monoclinic La(CN₂)F (P2₁/m) / DFT-r2SCAN / bulk modulus 92 GPa